At the DFT (r2SCAN) level, AgZnPdF6 [C2/c, No. 15] (remark: Some of its fitted couplings may be false, so none of these values can be relied on) shows a mean spins with what they induce (Pd) of 1 μB.
At the DFT (r2SCAN) level, cubic perovskite BaRuO3 [Pm-3m] shows a mean spins with what they induce (Ru) of 2.22 μB.
According to r²SCAN+rVV10, CoTa2S6 [C2/m, No. 12] has a mean spins with what they induce (Co) of 0.90 μB.
According to DFT (r2SCAN), Hf2TiIn3 [Cmmm, No. 65] has a mean spins with what they induce (Ti) of 0.89 μB.
At the DFT (r2SCAN) level, Cr2GeC [R-3m, No. 166] (remark: With all its spins parallel, the crystal lies 30 meV per spin above this order in r2SCAN, which is far more than in the model. So its spins don't follow the model, and none of these values can be relied on) shows a mean spins with what they induce (Cr) of 2.22 μB.
At the DFT (r2SCAN) level, VRh3Zn2 [P4/mmm] (remark: With all its spins parallel, the crystal lies 3.2 meV per spin above this order in r2SCAN, which is far more than in the model. So its spins don't follow the model, and none of these values can be relied on) shows a mean spins with what they induce (V) of 0.63 μB.
According to DFT (r2SCAN), alpha-Sr2CrO4 [I4/mmm] has a mean spins with what they induce (Cr) of 1.93 μB.
According to DFT (r2SCAN), Tc2O2F3 [C2/c, No. 15] has a mean spins with what they induce (Tc) of 1.3 μB.
According to DFT (r2SCAN), Ca3LaSn2 [Pmc21] has a mean spins with what they induce (La) of 0.97 μB.
According to r²SCAN+U, La2CoPtO6 [P21/c] has a mean spins with what they induce (Co) of 3 μB.
At the r²SCAN+U level, Na2Mn3Cl8 [R-3m, No. 166] shows a mean spins with what they induce (Mn) of 5 μB.
At the r²SCAN+rVV10 level, Mn2Zr3Se8 [C2/m, No. 12] shows a mean spins with what they induce (Mn) of 5 μB.